First-principles data

* MnSn(BO3)2 [R-3, #148], (01-12) surface plane, terminated by a half-occupied layer of B2O2 over 2 O: r2SCAN+U local moment on the manganese atoms nearest the surface 4.24 μB
* ZnFe2(AsO4)2(OH)2 [P21/c, #14], (010) surface plane, terminated by OH (out of FeAsO3H) over O, FeAsO2 (out of FeAsO3H), O, Zn, O and FeAsO3H: r2SCAN+U local moment on the iron atoms nearest the surface 3.70 μB
* ZrMn4Al [F-43m], (100) surface, ending in half a plane of Al over 2 Mn: DFT (r2SCAN) local moment on the manganese atoms nearest the surface 3.55 μB
* Y2Co(SO4)2(TeO3)2 [P-1, #2], (001) surface plane, terminated by a half-occupied layer of Co over O: r2SCAN+U local moment on the cobalt atoms nearest the surface 2.40 μB
* Mg4MnO5 [C2/m, #12], (201) surface plane, terminated by a half-occupied layer of O over Mg and O: r2SCAN+U local moment on the manganese atoms nearest the surface 4.17 μB
* U2O2Cl5 [Cmmm, #65], (110) surface plane, terminated by Cl over UO: DFT (r2SCAN) local moment on the uranium atoms nearest the surface 1.02 μB
* Ti2VO6 [P42/mnm, #136], (100) surface plane, terminated by 3 O over Ti2V: r2SCAN+U local moment on the vanadium atoms nearest the surface 0.73 μB
* vanadium dihydride [I4/mmm, #139], (100) surface plane, terminated by a half-occupied layer of VH2 over VH2: DFT (r2SCAN) local moment on the vanadium atoms nearest the surface 1.67 μB